Q: What does HSE06 hybrid DFT give for GeN3P (No. 4)?
A: The volume of the unit cell (Z = 2) is 119.7 Å³.

Task: estimate the DFT (PBEsol) result for Fe2O6SrZr (No. 123).
Answer: volume of the unit cell (10 atoms) 102.2 Å³ and volume per atom 10.22 Å³

Task: estimate the r2SCAN meta-GGA result for AgO5TiV (No. 19).
Answer: volume of the unit cell 420.5 Å³, number of atoms in the cell 32 and volume per atom 13.14 Å³

Q: What does rigid-ion Morse (force field) give for CaO7Ti2Zr (No. 5) (remark: doubtful: it relaxed to a cell whose proportions differ from the given one's by over 8%)?
A: The volume of the unit cell is 316.5 Å³, the number of atoms in the cell is 22 and the volume per atom is 14.39 Å³.

Task: estimate the DFT (PBE) result for HgSe (mercury(II) selenide) (No. 154).
Answer: volume of the unit cell (Z = 3) 173.7 Å³

Task: estimate the r2SCAN meta-GGA result for NaLi2Se3S6 (Imm2).
Answer: volume of the unit cell (24 atoms) 532.1 Å³

Task: estimate the WC result for ScAsO4 (scandium orthoarsenate) (No. 65).
Answer: volume of the unit cell (12 atoms) 127.5 Å³ and volume per atom 10.63 Å³

Q: What does r2SCAN meta-GGA give for BiGeO6Sb (No. 149)?
A: The volume of the unit cell is 114.8 Å³, the number of formula units Z is 1 and the volume per atom is 12.75 Å³.

Task: estimate the r2SCAN meta-GGA result for Y3Ni6In2 (Im-3m).
Answer: volume of the unit cell 756.4 Å³ and number of atoms in the cell 44

Q: What does GFN1-xTB (tight binding) give for GeSi4 (Imm2)?
A: The volume of the unit cell is 448.9 Å³ and the number of formula units Z is 4.

Q: What does MACE-MPA-0 (machine-learned potential) give for Sr3MgIn2 (P2/m)?
A: The volume of the unit cell (Z = 1) is 208.3 Å³.

Q: What does DFT (PBEsol) give for BaCs2F2SrTe2 (No. 99)?
A: The volume of the unit cell is 252.3 Å³, the number of formula units Z is 1 and the volume per atom is 31.53 Å³.

Task: estimate the r²SCAN+rVV10 result for GeNiSc2 (No. 11).
Answer: volume of the unit cell (Z = 2) 141.1 Å³

Task: estimate the DFT (PBEsol) result for La2CoRh2Ni (C2/m).
Answer: volume of the unit cell (12 atoms) 201.5 Å³

Task: estimate the r²SCAN+rVV10 result for AlCu11 (No. 12).
Answer: volume of the unit cell (24 atoms) 276.4 Å³

Q: What does r2SCAN meta-GGA give for Eu2HgAl (Fm-3m)?
A: The volume of the unit cell (16 atoms) is 449.5 Å³.